First-principles data

[r2SCAN+rVV10] HfTiO4 (space group P2/c): volume of the conventional unit cell = 124.6 Å³, number of atoms in the cell = 12
[r2SCAN+rVV10] Tl3SeI (space group P63/mmc): unit cell volume = 361.5 Å³, number of atoms in the cell = 10
[r²SCAN] SrBeGeO4 (space group P63): unit cell volume (Z = 6) = 535.9 Å³
[r²SCAN] SnCl3 (tin chloride) (space group C2, No. 5): unit cell volume (16 atoms) = 500.2 Å³
[r2SCAN+rVV10] ordered Hf0.5Zr0.5SSe (space group P1, No. 1): cell volume V = 576.2 Å³, number of atoms in the cell = 24
[SevenNet-l3i5+D3(BJ) (machine-learned potential)] Br1 C1 N1 (space group Pmmn, No. 59): unit cell volume = 128.0 Å³, number of atoms in the cell = 6
[EAM (force field)] Mo-Co-Pt compound Mo3Co3Pt2 (space group Pmm2, No. 25): cell volume = 115.3 Å³, number of formula units Z = 1
[r²SCAN] PtGaSi (platinum gallium silicide) (space group P4/nmm, No. 129): unit cell volume (Z = 2) = 99.72 Å³